First-principles data

[r²SCAN] Ru2Si [Pnma], 600 K (remark: metallic, and in good metals electrons carry most of the heat; by r2SCAN, their part is 19 W/(m K) at 300 K; the lattice part leaves out scattering by electrons, so may be too high): lattice thermal conductivity (a) = 3.3 W/(m K), lattice thermal conductivity (b) = 4.1 W/(m K), lattice thermal conductivity (c) = 4.5 W/(m K)
[r²SCAN] Mg5RhAu6 [Immm]: permittivity at 633 nm (ε1) = -14, permittivity at 633 nm (ε2) = 20